First-principles data

r2SCAN+rVV10 run on Cs2CaCdBr6 (P-3m1, no. 164) finished: energy above hull = 9 meV/atom, cohesive energy = 3.27 eV/atom, density = 4.29 g/cm³
DFT (r2SCAN) run on Zr6VBi2 (P-62m, no. 189) finished: plasma frequency = 1.50 eV, rms Fermi velocity = 1.67 ×10⁵ m/s, resistivity times mean free path = 39.0 ×10⁻¹⁶ Ω m², lowest plasma frequency = 1.29 eV, highest plasma frequency = 1.87 eV, resistivity times mean free path along best axis = 26.6 ×10⁻¹⁶ Ω m²
PBE0 run on CsNO2 (P3121), Rb substituting for Cs, 1 in 9 finished: theoretical widest gap near the Fermi level = 5.075 eV, theoretical gap between filled and empty levels = 5.075 eV
DFT (r2SCAN) run on La3MnGaS7 (P63, no. 173), at a temperature of 600 K finished: lattice thermal conductivity (a) = 0.92 W/(m K), lattice thermal conductivity (b) = 0.92 W/(m K), lattice thermal conductivity (c) = 1.3 W/(m K)
r2SCAN+U and PBEsol+U run on Sr2NiRhO6 (I4/m, no. 87) finished: highest polar longitudinal frequency = 656 cm-1
r2SCAN shifted to the HSE06 gap run on Li3Np2PuSe6 (C2/m) finished: refractive index at 589 nm (at 8° from c) = 2.59, refractive index at 589 nm (along b) = 2.68, refractive index at 589 nm (nearly perpendicular to the bc plane) = 3.10
DFT (r2SCAN) run on Mn6FeZnN2 (P4/mmm, no. 123) finished: bulk modulus = 137 GPa
DFT (r2SCAN) run on Na2AuSn3 (P63/mmc, no. 194) finished: energy of formation = -0.32 eV/atom
DFT (r2SCAN) run on BaAuSeF (Cmme, no. 67), at a temperature of 300 K finished: lattice thermal conductivity (a) = 1.5 W/(m K), lattice thermal conductivity (b) = 1.5 W/(m K), lattice thermal conductivity (c) = 1.1 W/(m K)
r2SCAN+rVV10 run on Y4AgBiS8 (R3m), at 300 K finished: cubic forces at classical thermal displacements percent of harmonic = 20, four phonon percent of heat carrying phonons scattering = 11, tunnelling percent of conductivity = 10
r2SCAN+U run on kotoite-type manganese orthoborate, at a temperature of 600 K finished: median free path (heat carriers) = 7.6 nm, median speed (heat carriers) = 3.3 km/s, median lifetime (heat carriers) = 2.4 ps
r2SCAN0 run on ScHf7O16 (Fm-3m) finished: theoretical band gap = 0.00 eV
r2SCAN+rVV10 run on KNaTl2Br8 (I-4) finished: quadrupole coupling size (Na) = 0.531 MHz, highest NQR line (Na) = 0.265 MHz
r2SCAN+rVV10 with HSE06 band edges run on NaBr·2H2O (P21/c, no. 14), gadolinium replacing sodium, under the most favorable growth conditions for the defect (remark: further charges may be stable) finished: formation energy with Fermi level at valence band top (charge 0) = 7.11 eV
DFT (r2SCAN) run on SmPdSb (P63/mmc, no. 194) finished: shear modulus = 34.8 GPa, Young's modulus = 92.8 GPa, Poisson ratio = 0.33, density = 8.84 g/cm³, hydrostatic bulk modulus = 86.6 GPa, universal anisotropy index = 0.35
DFT (r2SCAN) run on Sr3In2 (C2/c, no. 15) finished: colour CIELAB (L*) = 78, colour CIELAB (a*) = 0.00, colour CIELAB (b*) = 8, colour CIELAB (C*) = 8
DFT (r2SCAN) run on Hf3Pd12Ga (P4/mmm, no. 123) finished: absorption of a small sphere in water (400 to 700 nm) = 8.0 μm²/μm³, absorption of a small sphere in water (700 to 1350 nm) = 2.3 μm²/μm³
r2SCAN with spin–orbit coupling run on half-Heusler TaPtGa, n-type carriers (remark: The undoped crystal's own electrons and holes change the coefficient by 10 μV/K or more up to 10¹⁸ per cm³ at 900 K, and the second set's often at heavier doping and lower temperature too. Those values hang on the gap, and on giving electrons and holes the same relaxation time. HSE06 gives these bands a gap of 1.49 eV) finished: highest power factor over relaxation time (300 K) = 7.3 ×10¹⁰ W/(m K² s), highest power factor over relaxation time (600 K) = 18 ×10¹⁰ W/(m K² s), highest power factor over relaxation time (900 K) = 40 ×10¹⁰ W/(m K² s)
DFT (r2SCAN) run on Pd3Pt3In2 (Pmmm) finished: energy of formation = -0.46 eV/atom
r2SCAN with spin–orbit coupling run on CsAu3Te2 (P-3m1, no. 164) finished: valence spin splitting = 0.00 meV, valence spin splitting coefficient α = 0.00 eV Å, conduction spin splitting = 0.00 meV, conduction spin splitting coefficient α = 0.00 eV Å
DFT (r2SCAN) run on Sc4RuIr2Sn (R-3m, no. 166) finished: unscreened plasma energy of free electrons = 3.53 eV, least unscreened plasma energy over polarisations = 3.47 eV, lowest plasmon = 13.68 eV, plasmonic quality −ε1/ε2 at 633 nm = 0.14, sunlight absorbed by an opaque piece = 43 %, daylight through a 10 nm film = 36 %
hybrid DFT (HSE06) run on Pb3S2Se (C2/c), -2.4% biaxial strain in the (001) plane, other dimensions held finished: theoretical smallest direct gap = 0.641 eV, energy relative to the unstrained cell = 12.81 meV/atom, mean in-plane stress, positive in tension = -3.268 GPa
DFT (LDA) run on SnGe3Se3Te (Amm2, no. 38), (100) plane strained biaxially by -1% finished: volume = 23.3 Å³/atom
DFT (r2SCAN) run on La2PtO4 (I4/mmm, no. 139) finished: energy of formation = -2.74 eV/atom